film of cubic GaAs (110) on rhombohedral B (11-20)
functional: r²SCAN+rVV10 with HSE06 band edges
valence offset (film less substrate): -0.862 eV
conduction offset (film less substrate): -1.61 eV

film of rhombohedral GeTe (11-20) on orthorhombic Si2CN4 (100)
functional: r²SCAN+rVV10 with HSE06 band edges
valence offset (film less substrate): 2.14 eV
conduction offset (film less substrate): -2.92 eV